orthorhombic NH$_4$V(HPO$_3$)$_2$ in Cmc2$_1$ was studied in r2SCAN+U+rVV10 and HSE06, where its elastic constant (C11) equals 196 GPa, its elastic constant (C12) equals 60.0 GPa, its elastic constant (C13) equals 28.6 GPa, its elastic constant (C22) equals 160 GPa, its elastic constant (C23) equals 28.6 GPa and its elastic constant (C33) equals 45.0 GPa. trigonal W$_3$MoTe$_2$Se$_4$S$_2$ in P3m1 was studied in r2SCAN+rVV10, where its elastic constant (C11) equals 191 GPa, its elastic constant (C12) equals 47.2 GPa, its elastic constant (C13) equals 11.5 GPa, its elastic constant (C33) equals 50.6 GPa, its elastic constant (C44) equals 16.4 GPa and its elastic constant (C14) equals -0.2 GPa. monoclinic SrCaCuO$_3$ in C2/m was studied in r2SCAN, where its elastic constant (C46) equals 13.4 GPa. monoclinic LaCoC in P2$_1$/c was studied in r2SCAN, where its elastic constant (C46) equals -11.3 GPa. tetragonal CoRuSn$_4$ in I422 was studied in r2SCAN, where its elastic constant (C11) equals 215 GPa, its elastic constant (C12) equals 55.2 GPa, its elastic constant (C13) equals 65.9 GPa, its elastic constant (C33) equals 213 GPa, its elastic constant (C44) equals 52.2 GPa and its elastic constant (C66) equals 75.8 GPa. Within r2SCAN+U, triclinic FeGeF$_6$ in P-1 is found to have an elastic constant (C44) of 44.6 GPa, an elastic constant (C55) of 28.3 GPa, an elastic constant (C66) of 17.0 GPa, an elastic constant (C14) of -29.3 GPa, an elastic constant (C15) of 1.4 GPa and an elastic constant (C16) of 10.8 GPa. Within r2SCAN+rVV10, trigonal Si$_2$Te$_3$ in P-31m is found to have an elastic constant (C11) of 87.5 GPa, an elastic constant (C12) of 33.0 GPa, an elastic constant (C13) of 12.0 GPa, an elastic constant (C33) of 34.9 GPa, an elastic constant (C44) of 7.0 GPa and an elastic constant (C15) of -5.2 GPa. monoclinic CdGeO$_3$ in C2/c was studied in r2SCAN, where its elastic constant (C46) equals 1.7 GPa. C13H7CdNO5 in P-1, no. 2 was studied in r2SCAN+rVV10, where its elastic constant (C45) equals -12.1 GPa, its elastic constant (C46) equals 16.4 GPa and its elastic constant (C56) equals -11.2 GPa. tetragonal Y$_2$AuZn$_3$Ga$_4$ in P-4m2 was studied in r2SCAN, where its elastic constant (C11) equals 140 GPa, its elastic constant (C12) equals 50.6 GPa, its elastic constant (C13) equals 76.4 GPa, its elastic constant (C33) equals 147 GPa, its elastic constant (C44) equals 46.3 GPa and its elastic constant (C66) equals 43.8 GPa. Within r2SCAN+rVV10, triclinic C$_{20}$H$_{26}$N$_4$ in P-1 is found to have an elastic constant (C45) of 2.4 GPa, an elastic constant (C46) of -2.2 GPa and an elastic constant (C56) of -3.0 GPa. C10H18O4Pb in P-1 was studied in r2SCAN+rVV10, where its elastic constant (C24) equals 0.0 GPa, its elastic constant (C25) equals -0.1 GPa, its elastic constant (C26) equals 1.0 GPa, its elastic constant (C34) equals 0.1 GPa, its elastic constant (C35) equals 1.4 GPa and its elastic constant (C36) equals -1.6 GPa. Within r2SCAN+rVV10, monoclinic MnTa$_2$Se$_6$ in C2/m is found to have an elastic constant (C11) of 47.1 GPa, an elastic constant (C12) of 13.8 GPa, an elastic constant (C13) of 30.6 GPa, an elastic constant (C22) of 116 GPa, an elastic constant (C23) of 19.6 GPa and an elastic constant (C33) of 77.3 GPa. orthorhombic IOF$_3$ in P2$_1$2$_1$2$_1$ was studied in r2SCAN+rVV10 and r2SCAN, where its elastic constant (C11) equals 25.0 GPa, its elastic constant (C12) equals 9.4 GPa, its elastic constant (C13) equals 11.2 GPa, its elastic constant (C22) equals 33.8 GPa, its elastic constant (C23) equals 16.6 GPa and its elastic constant (C33) equals 35.5 GPa. monoclinic Sb$_4$O$_5$Cl$_2$ in P2$_1$/c was studied in r2SCAN+rVV10, where its elastic constant (C44) equals 16.4 GPa, its elastic constant (C55) equals 23.1 GPa, its elastic constant (C66) equals 24.1 GPa, its elastic constant (C15) equals 1.2 GPa, its elastic constant (C25) equals 5.9 GPa and its elastic constant (C35) equals -23.6 GPa. monoclinic La$_4$Ru$_3$ in C2/m was studied in r2SCAN, where its elastic constant (C46) equals -0.4 GPa. Within r2SCAN, monoclinic LuY$_{15}$O$_{24}$ in C2 is found to have an elastic constant (C46) of -0.1 GPa. Within r2SCAN, monoclinic Ca$_3$Zn$_4$Ge$_2$ in C2/m is found to have an elastic constant (C46) of -9.8 GPa. Within r2SCAN, Hf5ZrC4 in C2/m is found to have an elastic constant (C46) of 13.4 GPa. CaIrSi in Pnma was studied in r2SCAN, where its elastic constant (C11) equals 230 GPa, its elastic constant (C12) equals 74.6 GPa, its elastic constant (C13) equals 92.5 GPa, its elastic constant (C22) equals 191 GPa, its elastic constant (C23) equals 104 GPa and its elastic constant (C33) equals 165 GPa. La2NiPdAs2 in P-6m2 was studied in r2SCAN, where its elastic constant (C11) equals 173 GPa, its elastic constant (C12) equals 92.9 GPa, its elastic constant (C13) equals 65.8 GPa, its elastic constant (C33) equals 128 GPa and its elastic constant (C44) equals 41.9 GPa. Within r2SCAN+rVV10, monoclinic Ta$_2$PtTe$_6$ in C2/m is found to have an elastic constant (C11) of 48.3 GPa, an elastic constant (C12) of 30.9 GPa, an elastic constant (C13) of 41.0 GPa, an elastic constant (C22) of 56.5 GPa, an elastic constant (C23) of 32.0 GPa and an elastic constant (C33) of 56.2 GPa. YVSbO6 in Cc was studied in r2SCAN+U, where its elastic constant (C11) equals 300 GPa, its elastic constant (C12) equals 134 GPa, its elastic constant (C13) equals 105 GPa, its elastic constant (C22) equals 306 GPa, its elastic constant (C23) equals 105 GPa and its elastic constant (C33) equals 189 GPa. Within r2SCAN+U, triclinic AgV$_4$O$_{10}$ in P1 is found to have an elastic constant (C24) of 14.2 GPa, an elastic constant (C25) of 2.8 GPa, an elastic constant (C26) of 23.5 GPa, an elastic constant (C34) of 6.4 GPa, an elastic constant (C35) of 8.1 GPa and an elastic constant (C36) of 2.4 GPa. tetragonal SrRuO$_4$ in I4$_1$/amd was studied in r2SCAN, where its elastic constant (C11) equals 105 GPa, its elastic constant (C12) equals 34.5 GPa, its elastic constant (C13) equals 39.9 GPa, its elastic constant (C33) equals 154 GPa, its elastic constant (C44) equals 19.5 GPa and its elastic constant (C66) equals 3.6 GPa. Within r2SCAN, rhombohedral ZrCr$_3$ in R-3m is found to have an elastic constant (C11) of 189 GPa, an elastic constant (C12) of 29.6 GPa, an elastic constant (C13) of 41.1 GPa, an elastic constant (C33) of 158 GPa, an elastic constant (C44) of 38.6 GPa and an elastic constant (C14) of 1.4 GPa. Within r2SCAN, monoclinic Sc$_3$Zr$_2$NbN$_6$ in C2/m is found to have an elastic constant (C11) of 469 GPa, an elastic constant (C12) of 125 GPa, an elastic constant (C13) of 141 GPa, an elastic constant (C22) of 472 GPa, an elastic constant (C23) of 143 GPa and an elastic constant (C33) of 457 GPa. monoclinic Pd$_2$O$_3$ in C2/m was studied in r2SCAN, where its elastic constant (C44) equals 45.5 GPa, its elastic constant (C55) equals 75.1 GPa, its elastic constant (C66) equals 43.0 GPa, its elastic constant (C15) equals 29.8 GPa, its elastic constant (C25) equals 16.7 GPa and its elastic constant (C35) equals 1.0 GPa. tetragonal VWRh$_2$ in P4/mmm was studied in r2SCAN, where its elastic constant (C11) equals 376 GPa, its elastic constant (C12) equals 275 GPa, its elastic constant (C13) equals 198 GPa, its elastic constant (C33) equals 477 GPa, its elastic constant (C44) equals 157 GPa and its elastic constant (C66) equals 215 GPa. trigonal TiTaP$_2$ in P-3m1 was studied in r2SCAN, where its elastic constant (C11) equals 237 GPa, its elastic constant (C12) equals 74.8 GPa, its elastic constant (C13) equals 164 GPa, its elastic constant (C33) equals 290 GPa, its elastic constant (C44) equals 179 GPa and its elastic constant (C14) equals 5.3 GPa. monoclinic Cu$_2$Sc$_2$Ge$_4$O$_{13}$ in P2$_1$/m was studied in r2SCAN, where its elastic constant (C46) equals 5.8 GPa. triclinic V$_2$S$_3$ in P-1 was studied in r2SCAN, where its elastic constant (C44) equals 58.7 GPa, its elastic constant (C55) equals 59.6 GPa, its elastic constant (C66) equals 56.8 GPa, its elastic constant (C14) equals -3.0 GPa, its elastic constant (C15) equals -5.1 GPa and its elastic constant (C16) equals 12.2 GPa.